r2SCAN meta-GGA gives tetragonal Ag4CuAuN2Te8 [P-4] a unit-cell volume (16 atoms) of 418.9 Å³.
r2SCAN meta-GGA predicts that rhombohedral YAc(CN2)3 [R3] has a unit cell volume (hexagonal axes, 33 atoms) of 591.4 Å³.
GGA-PBEsol predicts that rock-salt NbC [Fm-3m] has a conventional cell volume (8 atoms) of 88.01 Å³.
PET-MAD-S 1.6 (machine-learned potential) gives hexagonal Ge3C [P-6m2] a volume of the unit cell of 140.2 Å³, a number of atoms in the cell of 8 and a volume per atom of 17.52 Å³.
r2SCAN meta-GGA predicts that monoclinic Cu2GeSTe2 [Cm] has a cell volume V of 285.0 Å³, a number of formula units Z of 2 and a volume per atom of 23.75 Å³.
r²SCAN+rVV10 gives orthorhombic Cs2Te2 [Pbam] a volume of the unit cell (8 atoms) of 349.9 Å³ and a volume per atom of 43.74 Å³.
GGA-PBE predicts that monoclinic K4Na2Al2AsP3 [Cm] has a unit cell volume of 632.0 Å³, a number of formula units Z of 2 and a volume per atom of 26.33 Å³.
GGA-PBEsol predicts that WMoRu5Ag [Amm2] has a volume of the conventional unit cell of 225.7 Å³ and a number of atoms in the cell of 16.